Cr₄MnZnTe₈ (F4̄3m), at 300 K; r²SCAN+rVV10; phonon frequency at 50% of cumulative κ_lat (grain size 100 nm): 47 cm-1; phonon frequency at 90% of cumulative κ_lat (grain size 100 nm): 88 cm-1
wurtzite-derived Mg₂SbN₃, free carriers (electrons); r²SCAN + SOC; Seebeck coefficient α for a doping density of 1e+18/cm³ at 300 K: -310 μV K⁻¹; Seebeck coefficient α for a doping density of 1e+19/cm³ at 300 K: -133 μV K⁻¹; Seebeck coefficient α for a doping density of 1e+20/cm³ at 300 K: -36 μV K⁻¹
Mg4Sn3GeAs8 (P1), +2% uniaxial strain along [001]; HSE06; average volume per atom: 27.1 Å^3/atom
HgZn2Te3 (Cm), Cm order; LDA (remark: doubtful: it includes the strain energy of another functional's geometry); ΔE vs. Cc order: 7.743 meV atom⁻¹
AlFeCu₂Sr₂O₇ (Ima2); r2SCAN; avg. spin mag. moment per Cu (own + induced): 0.73 μB; avg. spin mag. moment per Fe (own + induced): 4.76 μB
CdZn4S5 (P3m1); r2SCAN; me* in the ab plane: 0.23 m_0; me* along c: 0.46 m_0
URhSn (P-62m); r2SCAN; magnitude of the U spin magnetic moment with spin-orbit coupling: 2.10 μB
VZr₆Sb₂ (P6̄2m); LDA; electronic density of states near the Fermi level (within about 0.4 eV): 0.869 states/eV per atom
MoLiN₂ (R3m); r2SCAN; crystal density: 5.65 g/cm3; cohesive energy Ec: 4.82 eV per atom; total DOS at the Fermi energy: 0.603 per eV per atom
Ca₂Sr₂P₂O (I4/mmm); DD-r²SCANH with spin-orbit coupling; DD-r2SCANH minimum direct gap minus fundamental gap: 0.00 eV
CaAl2O(BO3)2 (R-3c), at 600 K; r2SCAN; lattice thermal conductivity (kL): 2.3 W m-1 K-1; isotope-pure lattice thermal conductivity (LTC): 2.3 W m-1 K-1; lattice thermal conductivity including grain-boundary scattering (100 nm grains): 2.1 W m-1 K-1; lattice thermal diffusivity αL: 0.85 mm²/s; volumetric specific heat at constant volume: 2.65 MJ/(m³ K); specific-heat-weighted anharmonic phonon linewidth in percent of frequency: 5.4
MnCrScC₂ (C2/m); r2SCAN; Sc 3d partial density of states at the Fermi level per eV per Sc atom: 0.28; Cr 3d partial density of states at the Fermi level per eV per Cr atom: 0.50; Mn 3d partial density of states at the Fermi level per eV per Mn atom: 0.57; C 2p partial density of states at the Fermi level per eV per C atom: 0.057
Ca2AgF6 (P-1); r2SCAN; maximum phonon frequency: 473 cm-1; frequency of the highest longitudinal optical (LO) mode at the Γ point: 473 cm-1; phonon band center: 243 cm-1; Debye temperature from the first moment of the phonon density of states: 466 K; widest gap in the phonon density of states: 0 cm-1; vibrational zero-point energy: 45.2 meV atom⁻¹
InBiS₃ (Pnma), antisite S on the Bi sublattice; r²SCAN+rVV10 with HSE06 band edges (remark: further charges may be stable); ZPL for capture of a valence-band hole (initial charge state -1): 1.11 eV; relaxation energy for hole capture in charge state -1: 0.39 eV; average vibrational quantum for hole capture by a center of charge -1: 19 meV; lower-bound estimate of the Huang–Rhys parameter S for hole trapping in charge state -1: 20.3; classical energy barrier for hole capture by multiphonon emission at charge -1: 0.34 eV; luminescence band maximum for radiative capture of a hole by the defect with charge -1: 0.72 eV
Sc2RhGe2 (C2/m); r2SCAN; ε2^inter(0.5 eV): 46; ε2^inter(0.75 eV): 31; ε2^inter(1 eV): 22; ε2^inter(1.25 eV): 25; ε2^inter(1.5 eV): 22; ε2^inter(2 eV): 17
rhombohedral LaOF (R-3m), O vacancy, in the growth that favours it most; r²SCAN with HSE06 band edges (remark: further charges may be stable); formation energy in the +2 charge state with the Fermi level at the valence band maximum: -7.28 eV; formation energy in the +1 charge state with the Fermi level at the valence band maximum: -3.78 eV; formation energy in the 0 charge state with the Fermi level at the valence band maximum: 0.84 eV
RuSe (P6₃/mmc); r2SCAN; magnetic moment per atom: 0.00 μB per atom
CuPtLa₃ (C2/m); optB88-vdW (remark: doubtful: it includes the strain energy of another functional's geometry); ΔEf: -0.53 eV per atom
Al₅Ni₄Mn₇ (P4̄3m); r2SCAN; ΔEf: -0.34 eV per atom
LuRb₃Br₆ (R3̄); LDA; computed E_gap: 4.14 eV
Sn₄NiCoLa₂ (Amm2); r2SCAN; log-log slope of magnetic moment versus volume: 1.51; hydrostatic bulk modulus: 76.7 GPa
Ba₂SiTe₄ (P2₁/m); r²SCAN + SOC; 600 K intrinsic carrier concentration: 2.6e+14 cm⁻³; 900 K intrinsic carrier concentration: 3.7e+16 cm⁻³
Sn₆V₆Ho (P6/mmm); r2SCAN; ΔEf: -0.26 eV per atom
AlNiCoRu (I4̄m2); HSE06; magnetic moment per atom: 0.98 μB per atom